Calculated properties

SnV3O8 in P1 by r2SCAN+U => convex hull distance ΔE$_{hull}$ 32 meV/atom, mass per unit volume 5.36 g/cm^3, spin-orbit-corrected formation energy per atom -2.303 eV/atom
Cs$_3$CaF$_7$ in Cm by r2SCAN => convex hull distance ΔE$_{hull}$ 91 meV/atom, cohesion energy 3.66 eV/atom, mass per unit volume 3.62 g/cm^3
calcium metaniobate in C2/m by r2SCAN => convex hull distance ΔE$_{hull}$ 16 meV/atom, cohesion energy 6.67 eV/atom, mass per unit volume 4.31 g/cm^3 [expt.: CaNb2O6 (Pbcn): density 4.76 g/cm³ (from XRD lattice parameters)]
RbCaCoH$_6$ in F$\bar{4}$3m by r2SCAN => convex hull distance ΔE$_{hull}$ 51 meV/atom, cohesion energy 2.76 eV/atom, mass per unit volume 2.97 g/cm^3
Ba2YBiO6 in R-3 by r2SCAN => convex hull distance ΔE$_{hull}$ 0.0 meV/atom, cohesion energy 5.43 eV/atom, mass per unit volume 7.00 g/cm^3, spin-orbit-corrected formation energy per atom -2.627 eV/atom
Bi$_2$ZnO$_6$ in P$\bar{3}$1m by r2SCAN => convex hull distance ΔE$_{hull}$ 162 meV/atom, cohesion energy 3.50 eV/atom, mass per unit volume 8.36 g/cm^3, spin-orbit-corrected formation energy per atom -0.837 eV/atom
MnTiV4O12 in C2 by r2SCAN+U => convex hull distance ΔE$_{hull}$ 58 meV/atom, mass per unit volume 3.33 g/cm^3
Rb$_3$K$_4$AgCl$_8$ in C2/m by r2SCAN+rVV10 => convex hull distance ΔE$_{hull}$ 43 meV/atom, cohesion energy 3.28 eV/atom, mass per unit volume 2.72 g/cm^3